| formula | symmetry | functional | permittivity at 633 nm (ε1) | permittivity at 633 nm (ε2) |
|---|---|---|---|---|
| Ti2Co4Ga3 | P-3m1 | r2SCAN | 21 | 23 |
| hexagonal Ba₂Ca₃Al₃Ge₄ | P6̄2m, #189 | r2SCAN | 10 | 9.9 |
| tetragonal LaIr₂Ge | I4₁/amd, #141 | r2SCAN | 7.1 | 22 |
| tetragonal NbMoIr₂ | P4/mmm, #123 | r2SCAN | 4.7 | 29 |
| cubic HfTaRu₂ | Fm3̄m, #225 | r2SCAN | 13 | 15 |
| Ag8Zn2Ga | C2/m | r2SCAN | -18 | 6.8 |
| orthorhombic SrAg₂InAl | Imm2, #44 | r2SCAN | -12 | 19 |
| rhombohedral NbBe₃ | R3̄m, #166 | r2SCAN | 2.6 | 20 |
| tetragonal Nb₂Pt₉Cu | P4/mmm, #123 | r2SCAN | 9.3 | 44 |
| cubic Ta₃Al₃C | Fd3̄m, #227 | r2SCAN | 4.4 | 22 |
| rhombohedral Zr₂WMn₃ | R3̄m, #166 | r2SCAN | 3.8 | 29 |
| orthorhombic BaAl₃ | Pmma, #51 | r2SCAN | -2.5 | 26 |